monoclinic Ta5Mo (space group P2/m, No. 10)
functional: DFT-r2SCAN
energy above hull: 38 meV/atom
cohesive energy: 7.62 eV/atom
states at Fermi level: 1.00 per eV per atom
unenhanced Sommerfeld coefficient: 14.16 mJ/(mol K²)
density: 15.74 g/cm³
formation energy with spin-orbit coupling: -0.051 eV/atom